DFT results

Task: estimate the SOGGA result for Nb6ON5 (I4/mmm).
Answer: volume of the conventional unit cell 296.9 Å³ and number of atoms in the cell 24

Q: What does r2SCAN+SOC give for C3 Nb4 Ti2 (#164)?
A: The volume of the conventional unit cell is 123.8 Å³ and the number of atoms in the cell is 9.

Q: What does DFT-r2SCAN give for In1 Pd2 (#139)?
A: The volume of the conventional unit cell is 99.18 Å³, the number of formula units Z is 2 and the volume per atom is 16.53 Å³.

Task: estimate the DFT-r2SCAN result for La1 Pt2 Zn2 (#139).
Answer: unit cell volume (10 atoms) 194.2 Å³